| formula | space group | method | result |
|---|---|---|---|
| KAcTe2 | No. 166 | r2SCAN+rVV10 | unit cell volume (hexagonal axes) 490.1 Å³; number of formula units Z 3 |
| TiSnNbSe6 | Cm | PBE+D3(BJ) | unit cell volume 405.2 Å³; number of atoms in the cell 18 |
| pyrite-type SnO2 | Pa-3 | GGA-PBEsol | unit cell volume (12 atoms) 134.0 Å³ |
| Hg2GeSe2S2 | No. 5 | r²SCAN | unit cell volume 359.0 Å³; number of formula units Z 2 |
| Ti2GeO5 | No. 14 | r2SCAN+U | unit cell volume 382.1 Å³; number of atoms in the cell 32 |
| Mg3CdTeSe3 | No. 8 | r2SCAN+rVV10 | unit cell volume 450.9 Å³; number of formula units Z 2 |
| AlGaP2 | No. 123 | PBE+D3 | unit cell volume 65.83 Å³; number of atoms in the cell 4 |
| Ag5TiS4 | P-1 | r2SCAN+rVV10 | unit cell volume (20 atoms) 390.0 Å³ |